Simulation summary

L12 ZrRh3 (Pm-3m); vdW-DF2; conventional cell volume (4 atoms): 67.04 Å³
GdTaO4 (gadolinium tantalate) (P2/c, #13); r2SCAN; unit-cell volume (12 atoms): 152.0 Å³
HgZnSeTe (P3m1); PBEsol; unit cell volume: 338.9 Å³; number of formula units Z: 3
Ta2MoO8 (Cmm2); r2SCAN; unit-cell volume (Z = 2): 305.0 Å³
ScBi3Sb2Te9 (P3m1, #156); MACE-MPA-0+D3(BJ) (machine-learned potential); unit-cell volume (Z = 1): 483.0 Å³; volume per atom: 32.20 Å³
Sn2SbSe2I3 (Cmcm, #63); r²SCAN+rVV10; cell volume V (32 atoms): 1021 Å³
Ni4CuIn5 (P3m1); PET-OMat-S (machine-learned potential); unit-cell volume: 173.3 Å³; number of formula units Z: 1; volume per atom: 17.33 Å³
Ba2RuH6 (Fm-3m); PBEsol; conventional cell volume: 498.2 Å³; number of formula units Z: 4
MnRuBr5 (P1, #1); r²SCAN+U+rVV10; cell volume: 186.7 Å³; number of atoms in the cell: 7; volume per atom: 26.67 Å³
InGa2As3 (C2/m, #12); PBEsol; cell volume V: 593.7 Å³; number of formula units Z: 4
ReSbO6 (R-3, #148); r2SCAN; unit cell volume (hexagonal axes, 24 atoms): 292.1 Å³
MgIn2 (P-62m); PET-OMAD-S (machine-learned potential); conventional cell volume: 143.1 Å³; number of formula units Z: 2
BiMnO3 (bismuth manganite) (Cc, #9); HSE06+D3; unit cell volume: 811.2 Å³; number of atoms in the cell: 60
chalcopyrite cadmium tin arsenide; AM05; unit-cell volume (Z = 4): 451.3 Å³
La6Ge2PS3 (C2/m); r²SCAN+rVV10; unit cell volume (Z = 2): 663.8 Å³
MnGe3S2Te2 (R-3m, #166); r2SCAN; cell volume (hexagonal axes, 24 atoms): 539.6 Å³
YSc3Al8 (R3m, #160); r2SCAN; conventional cell volume (hexagonal axes, Z = 3): 667.8 Å³; volume per atom: 18.55 Å³
SnGe3C6 (R3m, #160); PBEsol; cell volume V (hexagonal axes): 347.2 Å³; number of formula units Z: 3
Pd3Ag3Sn2 (R-3m, #166); PBE; unit cell volume (hexagonal axes, 24 atoms): 432.5 Å³
AlB2-type molybdenum diboride; SCAN; cell volume (3 atoms): 26.13 Å³
Bi3SbSeTe5 (Cm, #8); PBE+D3; cell volume (Z = 2): 669.8 Å³; volume per atom: 33.49 Å³
Cs2PdCl6 (cesium hexachloropalladate(IV)) (Fm-3m, #225); r²SCAN+rVV10; unit-cell volume (36 atoms): 1036 Å³; volume per atom: 28.78 Å³
Zr2Ni2Rh4B (I4/mmm, #139); r2SCAN; unit cell volume (Z = 2): 245.0 Å³; volume per atom: 13.61 Å³
Cd2TiO4 (P4_322, #95); r2SCAN; volume of the unit cell (Z = 4): 368.0 Å³